Simulation summary

SrGd2O4 in Pnma by DFT (r2SCAN) → elastic modulus c$_{11}$ 137 GPa, elastic modulus c$_{12}$ 73.1 GPa, elastic modulus c$_{13}$ 46.6 GPa, elastic modulus c$_{22}$ 261 GPa, elastic modulus c$_{23}$ 86.4 GPa, elastic modulus c$_{33}$ 207 GPa
tetragonal Sc$_{5}$Mg$_{2}$Rh$_{2}$In in P4/mbm by DFT (r2SCAN) → mean Sc Bader volume 13.7 Å³, mean Mg Bader volume 18.1 Å³, mean Rh Bader volume 37.8 Å³, mean In Bader volume 39.7 Å³
KNO2 in P21/c by DFT (r2SCAN) → K-projected mean phonon frequency 118 cm^-1, N-projected mean phonon frequency 620 cm^-1, O-projected mean phonon frequency 388 cm^-1
rhombohedral VTe$_{2}$H in R3m, 2D sheet, thickness 1 layer by HSE06+D3 → energy of cleavage 0.35 J m-2
monoclinic AgInSeS in Cc by HSE06 + SOC → undoped electrical conductivity over relaxation time at 900 K 0.0026 ×10¹⁸ per Ω m s
YZrRu2 in P4/mmm by DFT (PBEsol) → volumetric mass density 8.87 g/cm3, decomposition energy ΔE$_{d}$ (compound minus competing phases) 3 meV per atom, Fermi-level density of states 0.38 per eV per atom
monoclinic Tl$_{2}$AgSbSe$_{4}$ in C2 by r²SCAN+rVV10 → band center ε_5s − E$_{VBM}$ of occupied Sb states -10.71 eV, electron occupation of the 5p subshell per antimony atom 2.6, electron occupation of the 4p subshell per selenium atom 4.5, band center ε_4p − E$_{VBM}$ of occupied Se states -2.61 eV
KZnSH in R-3m by PET-MAD-S 1.6 (machine-learned potential) → lowest zone-center optical phonon frequency (negative if imaginary) 60.89 cm^-1